Q: What does r²SCAN give for double perovskite Ba2O6TaYb?
A: The cell volume V is 592.4 Å³ and the number of atoms in the cell is 40.

Q: What does r²SCAN+SOC give for CaZn2Ga3 [P6/mmm]?
A: The unit cell volume (Z = 1) is 111.7 Å³ and the volume per atom is 18.62 Å³.